Calculations on PdAl5 (space group I4/mcm) with DFT (r2SCAN) yield a D(E_F) of 0.20 per eV per atom.
Calculations on Pd3RuLa2Ge4 (space group P-4m2) with DFT (r2SCAN) yield a D(E_F) of 0.41 per eV per atom.
With r²SCAN+U+rVV10, we obtain for Mn2BaCsI8 (space group P-3) a D(E_F) of 0.57 per eV per atom.
With DFT (r2SCAN), we obtain for PtRh4B2 (space group Ima2) a D(E_F) of 0.99 per eV per atom.
With DFT (r2SCAN), we obtain for Fe6ScP4 (space group P-6m2) a D(E_F) of 0.52 per eV per atom.
With DFT (r2SCAN), we obtain for Mg2Ag5Al3 (space group C2/m) a D(E_F) of 0.25 per eV per atom.
Calculations on ordered Hf0.5Zr0.5Ni3 (space group P63/mmc) with DFT (r2SCAN) yield a D(E_F) of 0.16 per eV per atom.
Calculations on Zn3Nb3C (space group Fd-3m) with DFT (r2SCAN) yield a D(E_F) of 0.33 per eV per atom.
Calculations on CoMnZrSi2 (space group I-4m2) with DFT (r2SCAN) yield a D(E_F) of 0.34 per eV per atom.
Calculations on Ca8Ir2Sn (space group C2) with DFT (r2SCAN) yield a D(E_F) of 0.53 per eV per atom.
With DFT (r2SCAN), we obtain for CaNi2Ge (space group Pmmn) a D(E_F) of 0.43 per eV per atom.
With DFT (r2SCAN), we obtain for Cu5Ni6Mn (space group P2/m) a D(E_F) of 0.77 per eV per atom.
With DFT (r2SCAN), we obtain for Ga2CaGe2 (space group P-3m1) a D(E_F) of 0.14 per eV per atom.
With DFT (r2SCAN), we obtain for Ti8FeRh3 (space group P4/mmm) a D(E_F) of 0.55 per eV per atom.
Calculations on AlSrP (space group Pnma) with DFT (r2SCAN) yield a D(E_F) of 0.050 per eV per atom.
Calculations on Ag2HgGeO4 (space group Fmm2) with DFT (r2SCAN) yield a D(E_F) of 0.036 per eV per atom.